Simulation summary

| Compound | Space group | Case | Method | ω at 50% κ$_{ph}$ accumulation [cm⁻¹] | ω at 90% κ$_{ph}$ accumulation [cm⁻¹] |
|---|---|---|---|---|---|
| discandium trisulfide | Pnma | at 300 K | DFT (r2SCAN) | 69 | 277 |
| LuMoO$_4$ | C2/c | at 300 K | r²SCAN+U | 62 | 269 |